{"formula": "Li4MoO5", "sg": "Cc, monoclinic", "xc": "r2SCAN+U, harmonic, at constant volume", "harmonic heat capacity at 298 K by r2SCAN+U [J/(mol K)]": 183}
{"formula": "MgNi2Al", "sg": "P4/mmm, tetragonal", "xc": "PBEsol+DMFT", "electronic heat capacity coefficient γ [mJ/(mol K²)]": 5.692}
{"formula": "SrCoRhAs2", "sg": "I-4m2", "xc": "r2SCAN meta-GGA", "energy above hull [meV/atom]": 7, "cohesive energy [eV/atom]": 4.29, "states at Fermi level [per eV per atom]": 0.43, "unenhanced Sommerfeld coefficient [mJ/(mol K²)]": 5.00, "density [g/cm³]": 6.84}
{"formula": "V3MoRu", "sg": "C2/m", "xc": "r2SCAN meta-GGA", "energy above hull [meV/atom]": 0.0, "cohesive energy [eV/atom]": 5.49, "states at Fermi level [per eV per atom]": 0.55, "unenhanced Sommerfeld coefficient [mJ/(mol K²)]": 6.45, "density [g/cm³]": 8.51}
{"formula": "CaCuBi2", "sg": "P4/nmm", "xc": "r2SCAN+rVV10", "energy above hull [meV/atom]": 74, "cohesive energy [eV/atom]": 3.27, "states at Fermi level [per eV per atom]": 0.39, "unenhanced Sommerfeld coefficient [mJ/(mol K²)]": 3.64, "density [g/cm³]": 8.57, "formation energy with spin-orbit coupling [eV/atom]": -0.410}
{"formula": "CaCr2O4", "sg": "Pmmn", "experimental value": "CaCr2O4 (orthorhombic): standard entropy 121 J/(mol K)", "xc": "r2SCAN+U", "vibrational entropy (50 K) [J/(mol K)]": 2.8, "vibrational entropy (100 K) [J/(mol K)]": 16.8, "vibrational entropy (200 K) [J/(mol K)]": 61.6, "vibrational entropy (298 K) [J/(mol K)]": 106.4, "vibrational entropy (600 K) [J/(mol K)]": 209.3, "vibrational entropy (1000 K) [J/(mol K)]": 294.0}
{"formula": "ScVSb (001)", "sg": "Pnma, orthorhombic", "case": "12.6 Å thin film", "xc": "PBEsol+DMFT", "electronic heat capacity coefficient γ [mJ/(mol K²)]": 10.932}
{"formula": "LaMo5", "sg": "P4/mmm, tetragonal", "xc": "PBEsol+DMFT", "electronic heat capacity coefficient γ [mJ/(mol K²)]": 12.564}
{"formula": "Y4Ag2ZnAl", "sg": "R-3m, rhombohedral", "xc": "r2SCAN meta-GGA", "energy above hull [meV/atom]": 18, "cohesive energy [eV/atom]": 3.77, "states at Fermi level [per eV per atom]": 0.62, "unenhanced Sommerfeld coefficient [mJ/(mol K²)]": 11.68, "density [g/cm³]": 5.82}
{"formula": "Ba3Pd4Au4", "sg": "I-43m", "xc": "r2SCAN meta-GGA", "energy above hull [meV/atom]": 62, "cohesive energy [eV/atom]": 3.91, "states at Fermi level [per eV per atom]": 0.15, "unenhanced Sommerfeld coefficient [mJ/(mol K²)]": 3.8, "density [g/cm³]": 9.74, "formation energy with spin-orbit coupling [eV/atom]": -0.610}
{"formula": "Ca6Rh2Sn", "sg": "Immm, orthorhombic", "xc": "r2SCAN meta-GGA", "energy above hull [meV/atom]": 31, "cohesive energy [eV/atom]": 3.42, "states at Fermi level [per eV per atom]": 0.41, "unenhanced Sommerfeld coefficient [mJ/(mol K²)]": 8.64, "density [g/cm³]": 3.74, "formation energy with spin-orbit coupling [eV/atom]": -0.455}
{"formula": "RbNaO", "sg": "P4/nmm, tetragonal", "xc": "r2SCAN meta-GGA", "isochoric heat capacity (50 K) [J/(mol K)]": 21.9, "isochoric heat capacity (100 K) [J/(mol K)]": 43.8, "isochoric heat capacity (200 K) [J/(mol K)]": 63.3, "isochoric heat capacity (298 K) [J/(mol K)]": 69.0, "isochoric heat capacity (600 K) [J/(mol K)]": 73.2, "isochoric heat capacity (1000 K) [J/(mol K)]": 74.4}
{"formula": "BeO", "sg": "P63/m, hexagonal", "experimental value": "BeO (P63mc): heat capacity 25.4 J/(mol K) (298.15 K); BeO (hexagonal, P63mc): standard entropy 3.37 cal/(mol K)", "xc": "r2SCAN meta-GGA", "lowest optical phonon at the zone centre (negative if imaginary) [cm⁻¹]": 244.8, "heat capacity at constant pressure at 300 K [J/(mol K)]": 26.76, "entropy at 298.15 K [J/(mol K)]": 16.536}
{"formula": "Ti7Mn8In", "sg": "Pm-3m, cubic", "case": "double counting: fixed, bands: r2scan, kelvin: 600", "xc": "r2SCAN+DMFT at 600 K with a fixed double counting", "magnetic ions' share of the states at the poorer edge of the gap by DMFT, taken as 0 if there is no gap or a wide band sets it [%]": 0.00, "electronic heat capacity coefficient by DMFT [mJ/(mol K²)]": 125}
{"formula": "bulk Ni2In", "xc": "r2SCAN meta-GGA", "volume change on forming from the elements [%]": -13.8, "heat of formation [kJ/mol]": -2.994, "energy above competing phases [kJ/mol]": 39}
{"formula": "InGa2", "sg": "Cmmm, orthorhombic", "xc": "r2SCAN meta-GGA", "energy above hull [meV/atom]": 118, "cohesive energy [eV/atom]": 2.57, "states at Fermi level [per eV per atom]": 0.39, "unenhanced Sommerfeld coefficient [mJ/(mol K²)]": 2.76, "density [g/cm³]": 6.75}